AuAg₂Sb₄ in C2/m, #12 / PBEsol / mean first-shell distance at the Sb site: 2.999 angstrom